[r2SCAN meta-GGA] (100)-oriented Cr3Si-type Ti3Pt surface: surface energy = 2.28 J/m2
[optB88-vdW] intermetallic CuInSn (P4mm, tetragonal), at 4 GPa: density of states within about 0.2 eV of the Fermi level = 0.410 states/eV per atom
[r2SCAN meta-GGA] CuZr2N3 (R-3m): calculated band gap = 1.66 eV
[r2SCAN+rVV10 shifted to the HSE06 gap] Cl7 Cs2 Sb1 (Fm-3m, cubic): direct absorption at 589 nm = 42 per μm, efficiency of an ideal solar cell 0.5 μm thick by direct absorption = 18.0 %
[HSE06 hybrid DFT] C (Fd-3m), Sn on C's site next to Sn on C's site (remark: Sn_C–Sn_C(0) may not be converged): net spin moment (charge 0) = 0 μB
[HSE06 hybrid DFT] HfxZr1−xO2 (x = 0.625) (Pbca, orthorhombic), chemically disordered alloy: gaps to the conduction edge at other points (near k = (0.37, 0, 0)) = 5.66 eV
[r2SCAN+rVV10] Ge4 S3 Se1 (P-1, triclinic): rms displacement along one axis at 0 K (Ge) = 0.048 Å, rms displacement along one axis at 0 K (Se) = 0.045 Å, rms displacement along one axis at 0 K (S) = 0.055 Å
[HSE06 hybrid DFT] calcium tin oxide Ca2SnO4 (Pbam, orthorhombic), tin self-interstitial (Sn_{i}) (remark: further charges may be stable): emission width at 300 K (hole capture at charge +3) = 0.80 eV
[TPSS] intermetallic Ba2MgCu (R3m, rhombohedral): density of states within about 0.2 eV of the Fermi level = 0.890 states/eV per atom, mean Fermi velocity = 3.499 10⁵ m/s
[r2SCAN+rVV10] Ag1 La1 S2 Se1 Sr1 (Cmcm, orthorhombic): electron mass (along a) = 0.59 m_e, electron mass (along c) = 1.5 m_e, electron mass (along b) = 2.1 m_e
[r2SCAN meta-GGA] intermetallic SrAu5 (P6/mmm, hexagonal): permittivity at 633 nm (ε1) = -3.3, permittivity at 633 nm (ε2) = 11
[r2SCAN+rVV10] silver niobium chloride Ag6NbCl12 (R-3, rhombohedral): plasma frequency = 1.02 eV, rms Fermi velocity = 1.33 ×10⁵ m/s, resistivity times mean free path = 70.9 ×10⁻¹⁶ Ω m², lowest plasma frequency = 0.33 eV, highest plasma frequency = 1.22 eV, resistivity times mean free path along best axis = 49.3 ×10⁻¹⁶ Ω m²